With DFT-HSE06, we obtain for the point defect V_Ga[0] in AlGaHgS3Se (P1) (35-atom cell) a theoretical widest gap near the Fermi level of 1.336 eV, a theoretical gap between filled and empty levels of 0.842 eV, a net spin moment of the cell of 1 μB and a largest spin moment on one atom of 0.462 μB.
Calculations on V substituting for Ta in TaPt2Se6 (P-3m1) (1 in 4) with r²SCAN+D3(BJ) yield a lattice constant a of 3.660 Å, a lattice constant c of 17.02 Å, a mean distance from the doped site to its 6 nearest neighbours of 2.611 Å and a change in volume per atom of -0.510 %.
Calculations on the point defect Al_N in Al11O15N (P1) (in the growth that favours it most) with r²SCAN with HSE06 band edges yield a formation energy with Fermi level at valence band top (charge +1) of 2.13 eV, a formation energy with Fermi level at valence band top (charge 0) of 7.28 eV and a formation energy with Fermi level at valence band top (charge -1) of 13.07 eV.
With DFT-r2SCAN, we obtain for Au3Pd3Ca2 (Pmmm) an electrons per atom (filled shells, Pd 4d) of 9.6, a band centre from the Fermi level (filled shells, Pd 4d) of -2.50 eV, an electrons per atom (filled shells, Au 5d) of 9.8 and a band centre from the Fermi level (filled shells, Au 5d) of -4.57 eV.